According to r²SCAN, the barium erbium silver sulfide BaErAgS3 (space group C2/m) has an occupied S 3p band center relative to the valence band maximum of -2.55 eV.

At the r²SCAN+rVV10 level, the sodium thallium ruthenium chloride NaTlRuCl6 (space group C2) shows an occupied Cl 3p band center relative to the valence band maximum of -2.75 eV.

At the r²SCAN+rVV10 level, K2LiLuCl6 (space group Fm-3m) shows an occupied Cl 3p band center relative to the valence band maximum of -1.33 eV.

According to r²SCAN+U, the rubidium sodium cerium bromide Rb2NaCeBr6 (space group P2_1/c) has an occupied Br 4p band center relative to the valence band maximum of -2.25 eV.

At the r²SCAN+rVV10 level, the rubidium sodium bismuth chloride Rb2NaBiCl6 (space group P2_1/c) shows an occupied Cl 3p band center relative to the valence band maximum of -1.42 eV.

At the r²SCAN+U+rVV10 level, the copper neptunium bromide Cu2NpBr6 (space group P2_1/c) shows an occupied Br 4p band center relative to the valence band maximum of -2.35 eV.

At the r²SCAN+rVV10 level, PdTeI6 (space group C2/m) shows an occupied I 5p band center relative to the valence band maximum of -2.08 eV.

At the r²SCAN+rVV10 level, Ga4GeSb2Se (space group I-42m) shows an occupied Ge 4p band center relative to the valence band maximum of -2.77 eV, a 5s-projected electron count per Sb site in the occupied bands of 1.4, an occupied Sb 5s band center relative to the valence band maximum of -9.54 eV, a 5p-projected electron count per Sb site in the occupied bands of 3.4, an occupied Sb 5p band center relative to the valence band maximum of -2.85 eV and a 4p-projected electron count per Se site in the occupied bands of 4.3.

According to r²SCAN+rVV10, K2PbI4 (space group Cmmm) has an occupied I 5p band center relative to the valence band maximum of -1.04 eV.

According to r²SCAN+rVV10, In6BrCl5 (space group C2/m) has an occupied Cl 3p band center relative to the valence band maximum of -3.77 eV.

At the r²SCAN level, the yttrium copper telluride YCu3Te3 (space group R-3) shows an occupied Te 5p band center relative to the valence band maximum of -3.63 eV.

At the r²SCAN+rVV10 level, ZnInGaTe2S2 (space group C2) shows an occupied Ga 4s band center relative to the valence band maximum of -7.52 eV, a 4p-projected electron count per Ga site in the occupied bands of 1.8, a 5s-projected electron count per Te site in the occupied bands of 1.7, an occupied Te 5s band center relative to the valence band maximum of -10.76 eV, a 5p-projected electron count per Te site in the occupied bands of 4.4 and an occupied Te 5p band center relative to the valence band maximum of -2.23 eV.

At the r²SCAN level, Na3Bi2MnS6 (space group C2/m) shows an occupied S 3p band center relative to the valence band maximum of -2.45 eV.

According to r²SCAN+U, the cesium lithium plutonium iodide Cs2LiPuI5 (space group Cmc2_1) has an occupied I 5p band center relative to the valence band maximum of -3.95 eV.

According to r²SCAN+rVV10, Ba2YAg5Se6 (space group C2/m) has an occupied Se 4p band center relative to the valence band maximum of -2.61 eV.

According to r²SCAN+rVV10, TlCu2Br2Cl (space group Cmcm) has an occupied Br 4p band center relative to the valence band maximum of -3.43 eV, a 3p-projected electron count per Cl site in the occupied bands of 5.5 and an occupied Cl 3p band center relative to the valence band maximum of -4.61 eV.

According to r²SCAN+rVV10, the potassium yttrium telluride KYTe2 (space group R-3m) has an occupied Te 5p band center relative to the valence band maximum of -1.71 eV.

According to r²SCAN+rVV10, Rb2GeBr5Cl (space group I4mm) has an occupied Br 4p band center relative to the valence band maximum of -1.53 eV, a 3p-projected electron count per Cl site in the occupied bands of 5.5 and an occupied Cl 3p band center relative to the valence band maximum of -2.13 eV.

According to r²SCAN+rVV10, the potassium thallium tin selenide KTlSnSe2 (space group C2/m) has an occupied Sn 5s band center relative to the valence band maximum of -6.01 eV, a 5p-projected electron count per Sn site in the occupied bands of 2.0, a 4p-projected electron count per Se site in the occupied bands of 4.7 and an occupied Se 4p band center relative to the valence band maximum of -2.16 eV.

According to r²SCAN+rVV10, the rubidium silver plutonium selenide RbAgPuSe3 (space group Cmcm) has an occupied Pu 5f band center relative to the valence band maximum of -1.40 eV, a 4p-projected electron count per Se site in the occupied bands of 4.6 and an occupied Se 4p band center relative to the valence band maximum of -2.12 eV.

At the r²SCAN+rVV10 level, RbLiLa2S4 (space group Cmcm) shows an occupied S 3p band center relative to the valence band maximum of -1.17 eV.

According to r²SCAN+rVV10, the potassium lead chloride K2PbCl4 (space group Pbam) has an occupied Cl 3p band center relative to the valence band maximum of -1.77 eV.

According to r²SCAN+rVV10, Rb2USe2Br2 (space group I4/mmm) has an occupied Se 4p band center relative to the valence band maximum of -2.15 eV, a 4p-projected electron count per Br site in the occupied bands of 5.5 and an occupied Br 4p band center relative to the valence band maximum of -3.13 eV.

At the r²SCAN level, CaCuScTeSe2 (space group Cmcm) shows an occupied Te 5p band center relative to the valence band maximum of -3.10 eV, a 4p-projected electron count per Se site in the occupied bands of 5.0 and an occupied Se 4p band center relative to the valence band maximum of -3.41 eV.

According to r²SCAN+rVV10, La3TeI7 (space group P3m1) has an occupied Te 5p band center relative to the valence band maximum of -0.46 eV, a 5p-projected electron count per I site in the occupied bands of 5.3 and an occupied I 5p band center relative to the valence band maximum of -1.49 eV.

According to r²SCAN+U, Cs2LiNpI6 (space group R-3m) has an occupied I 5p band center relative to the valence band maximum of -1.76 eV.

At the r²SCAN+rVV10 level, K2Sn3Br8 (space group C2/m) shows an occupied Br 4p band center relative to the valence band maximum of -2.17 eV.

At the r²SCAN+rVV10 level, the barium yttrium copper telluride BaYCuTe3 (space group P2_1/m) shows an occupied Te 5s band center relative to the valence band maximum of -11.04 eV, a 5p-projected electron count per Te site in the occupied bands of 4.9 and an occupied Te 5p band center relative to the valence band maximum of -2.67 eV.

According to r²SCAN+rVV10, Li2ZnSiTe4 (space group I-4) has an occupied Te 5p band center relative to the valence band maximum of -1.90 eV.